Calculated properties

orthorhombic MoB(100) surface (6.3 Å thick film) was studied in r²SCAN+SOC, where its work function equals 4.36 eV.
Within r²SCAN, V3Sb2 (R-3m, rhombohedral) is found to have a formation energy of -0.21 eV/atom.